Formula & Functional & Remark & Result \\
\hline
amorphous Hf68Al17Si15 oxynitride with 50% N & r2SCAN+rVV10 & a learned potential made the glass & constant-volume specific heat (harmonic approximation, 100 K) 0.117 J/(g K); constant-volume specific heat (harmonic approximation, 150 K) 0.175 J/(g K); constant-volume specific heat (harmonic approximation, 200 K) 0.223 J/(g K); constant-volume specific heat (harmonic approximation, 250 K) 0.262 J/(g K); constant-volume specific heat (harmonic approximation, 300 K) 0.291 J/(g K); constant-volume specific heat (harmonic approximation, 400 K) 0.332 J/(g K) \\
amorphous Al48Si36P16 oxide & r2SCAN+rVV10 & a learned potential made the glass & constant-volume specific heat (harmonic approximation, 100 K) 0.260 J/(g K); constant-volume specific heat (harmonic approximation, 150 K) 0.416 J/(g K); constant-volume specific heat (harmonic approximation, 200 K) 0.549 J/(g K); constant-volume specific heat (harmonic approximation, 250 K) 0.661 J/(g K); constant-volume specific heat (harmonic approximation, 300 K) 0.753 J/(g K); constant-volume specific heat (harmonic approximation, 400 K) 0.890 J/(g K) \\
(In2O3)0.805(SnO2)0.165(ZnO)0.031 glass & r2SCAN+rVV10 & a learned potential made the glass & constant-volume specific heat (harmonic approximation, 500 K) 0.416 J/(g K); constant-volume specific heat (harmonic approximation, 600 K) 0.427 J/(g K) \\
As31S25Sb26Se18 glass & r2SCAN+rVV10 & a learned potential made the glass & constant-volume specific heat (harmonic approximation, 500 K) 0.317 J/(g K); constant-volume specific heat (harmonic approximation, 600 K) 0.319 J/(g K) \\